Computed values

## Sc3HfZr2Ru6 (space group Immm)
DFT-r2SCAN results
average distance from Hf to its 8 nearest neighbors: 2.783 Å

## amorphous La50Zr50 oxynitride with 25% N
r²SCAN+rVV10 results
remark: a learned potential made the glass
harmonic specific heat at 500 K: 0.421 J g⁻¹ K⁻¹
harmonic specific heat at 600 K: 0.431 J g⁻¹ K⁻¹

## MgNiO3 (space group R-3)
r²SCAN+U results
electron effective mass m*: 5.80 m₀

## ScIn(BO3)2 (space group R-3), Be on B's site
r²SCAN with HSE06 band edges results
remark: further charges may be stable
0–0 transition energy for electron capture starting from charge state 0: 4.51 eV
reorganisation energy λ for electron capture by a centre of charge 0: 1.27 eV
⟨ħω⟩ (e⁻ capture, initial q = 0): 70 meV
lower limit of the Huang-Rhys parameter for electron capture at q = 0: 18.2
classical electron capture barrier for charge state 0: 2.09 eV
peak emission energy Eem for electron capture at charge 0 (if radiative): 3.25 eV